Computed values

* Bi₂Si₂O₇ (C2/m): r2SCAN STH level depth 1.01 eV, hole self-trapping energy 0.24 eV
* cubic SrTiO₃ (Pm3̄m): r2SCAN STH level depth 0.90 eV, hole self-trapping energy 0.154 eV
* scheelite-type SrMoO₄ (I4₁/a): r2SCAN STH level depth 1.79 eV, hole self-trapping energy 0.532 eV